{"formula": "Al₂SbO₆", "sg": "P4₂/mnm", "xc": "r2SCAN", "√⟨u²⟩ per Cartesian component for Al at 0 K [Å]": 0.045, "√⟨u²⟩ per Cartesian component for Sb at 0 K [Å]": 0.029, "√⟨u²⟩ per Cartesian component for O at 0 K [Å]": 0.051}
{"formula": "grandidierite (MgAl₃SiO₆(BO₃))", "xc": "r2SCAN", "√⟨u²⟩ per Cartesian component for Mg at 0 K [Å]": 0.048, "√⟨u²⟩ per Cartesian component for Al at 0 K [Å]": 0.042, "√⟨u²⟩ per Cartesian component for Si at 0 K [Å]": 0.039, "√⟨u²⟩ per Cartesian component for B at 0 K [Å]": 0.050, "√⟨u²⟩ per Cartesian component for O at 0 K [Å]": 0.052}